DFT results

When TiHfC$_2$ [P4/mmm, #123] is calculated with PBEsol, the lowest optical phonon at the zone centre (negative if imaginary) is 227.7 cm⁻¹, the resistivity from phonons at 300 K (in the basal plane) is 17.78 μΩ cm, the resistivity from phonons at 300 K (along c) is 16.98 μΩ cm, the electron-phonon coupling constant λ is 0.229 and the electrons' mean free path at 300 K is 16.42 nm.
We ran PBEsol on AlGaP$_2$ [P$\bar{4}$m2, #115] and found that its lowest optical phonon at the zone centre (negative if imaginary) is 116.9 cm⁻¹, its mean lattice thermal conductivity at 300 K is 45.84 W/(m K), its lattice thermal conductivity across the c axis at 300 K is 49.87 W/(m K), its lattice thermal conductivity along the c axis at 300 K is 37.80 W/(m K) and its mean lattice thermal conductivity at 300 K with a single isotope of each element is 46.93 W/(m K).
When NiAgAl [I4mm] is calculated with PBEsol, the lowest optical phonon at the zone centre (negative if imaginary) is 140.7 cm⁻¹, the resistivity from phonons at 300 K (in the basal plane) is 7.063 μΩ cm, the resistivity from phonons at 300 K (along c) is 8.822 μΩ cm, the electron-phonon coupling constant λ is 0.272 and the electrons' mean free path at 300 K is 12.85 nm.
When WMo$_2$Si$_6$ [C222, #21] is calculated with PBEsol, the lowest optical phonon at the zone centre (negative if imaginary) is 170.2 cm⁻¹.
When RbO3F [R3m] is calculated with SevenNet-l3i5+D3(BJ) (machine-learned potential), the lowest optical phonon at the zone centre (negative if imaginary) is -116.7 cm⁻¹.
When hexagonal Na3P [P63/mmc] (+2% biaxial strain in the (0001) plane, other dimensions held) is calculated with r2SCAN, the lowest optical phonon at the zone centre (negative if imaginary) is 73.27 cm⁻¹.
When calcite CaCO3 [R-3c] (+1.5% uniaxial strain along [0001]) is calculated with PBEsol, the lowest optical phonon at the zone centre (negative if imaginary) is 99.38 cm⁻¹, the mean lattice thermal conductivity at 300 K is 2.995 W/(m K), the lattice thermal conductivity across the c axis at 300 K is 2.970 W/(m K), the lattice thermal conductivity along the c axis at 300 K is 3.046 W/(m K) and the mean lattice thermal conductivity at 300 K with a single isotope of each element is 3.005 W/(m K). Measurements on unstrained CaCO3 (R-3c) find a thermal conductivity of 4.64 W/(m K) (in the basal plane, 273 K). Measurements on unstrained CaCO3 (calcite, R-3c) find a thermal conductivity of 3.6 W/(m K) (298 K, average of literature measurements, mostly 20-35 C) and a thermal conductivity of 0.0551 W/(cm K) (single crystal, along c, 273.2 K).
When Nb$_2$VCN$_2$ [I4mm, #107] is calculated with PET-OMAD-S (machine-learned potential), the lowest optical phonon at the zone centre (negative if imaginary) is 121.5 cm⁻¹.
When InAlPSb [Pmm2, #25] (-3% uniaxial strain along [001], other dimensions held) is calculated with PBEsol, the lowest optical phonon at the zone centre (negative if imaginary) is 58.78 cm⁻¹.
When CdZnS$_2$ [R3m, #160] is calculated with PET-MAD-S 1.6 (machine-learned potential), the lowest optical phonon at the zone centre (negative if imaginary) is 52.94 cm⁻¹.
When HfTi2C2N [P-3m1] is calculated with r2SCAN, the lowest optical phonon at the zone centre (negative if imaginary) is 158.9 cm⁻¹, the resistivity from phonons at 300 K (in the basal plane) is 14.68 μΩ cm, the resistivity from phonons at 300 K (along c) is 17.24 μΩ cm, the electron-phonon coupling constant λ is 0.380 and the electrons' mean free path at 300 K is 9.287 nm.
When In$_2$BPAs$_2$ [I$\bar{4}$m2, #119] is calculated with PBEsol, the lowest optical phonon at the zone centre (negative if imaginary) is 48.13 cm⁻¹.
We ran PBEsol on TiAgCuW [P4mm, #99] and found that its lowest optical phonon at the zone centre (negative if imaginary) is 78.43 cm⁻¹.
When ScInN$_2$ [R$\bar{3}$m, #166] is calculated with PBEsol, the lowest optical phonon at the zone centre (negative if imaginary) is 133.2 cm⁻¹, the mean electronic relative permittivity is 9.088, the mean lattice thermal conductivity at 300 K is 11.92 W/(m K), the lattice thermal conductivity across the c axis at 300 K is 12.46 W/(m K), the lattice thermal conductivity along the c axis at 300 K is 10.83 W/(m K) and the mean lattice thermal conductivity at 300 K with a single isotope of each element is 11.93 W/(m K).
When TiTaMoAl5 [P4/mmm] is calculated with PET-OMAD-S (machine-learned potential), the lowest optical phonon at the zone centre (negative if imaginary) is 121.7 cm⁻¹.
We ran PET-OMat-S (machine-learned potential) on TaRuN$_2$ [P6$_3$/mmc, #194] and found that its lowest optical phonon at the zone centre (negative if imaginary) is 90.83 cm⁻¹.
We ran PBE on L12 ScGa$_3$ [Pm$\bar{3}$m, #221] (-0.75% biaxial strain in the (111) plane) and found that its lowest optical phonon at the zone centre (negative if imaginary) is 128.7 cm⁻¹.
When HfVMoC$_2$ [R3m, #160] is calculated with PET-OMat-S (machine-learned potential), the lowest optical phonon at the zone centre (negative if imaginary) is 105.9 cm⁻¹.
When Li$_3$AuO$_2$ [R$\bar{3}$c, #167] is calculated with MACE-MPA-0+D3(BJ) (machine-learned potential), the lowest optical phonon at the zone centre (negative if imaginary) is -133.2 cm⁻¹.
When ZnSiN$_2$ [P3m1, #156] is calculated with PET-OMAD-S (machine-learned potential), the lowest optical phonon at the zone centre (negative if imaginary) is 172.5 cm⁻¹.
When Zr$_2$NiAuIn [Cmmm, #65] is calculated with revPBE, the lowest optical phonon at the zone centre (negative if imaginary) is 66.96 cm⁻¹.
We ran LDA on CdZnTe$_2$ [P$\bar{4}$m2, #115] and found that its lowest optical phonon at the zone centre (negative if imaginary) is 38.21 cm⁻¹.
When B2 LuAu [Pm-3m] (+1.5% biaxial strain in the (001) plane) is calculated with PBE+D3(BJ), the lowest optical phonon at the zone centre (negative if imaginary) is 88.52 cm⁻¹.
We ran SevenNet-0 (machine-learned potential) on beta-brass (CuZn) (+1% biaxial strain in the (111) plane) and found that its lowest optical phonon at the zone centre (negative if imaginary) is 172.3 cm⁻¹.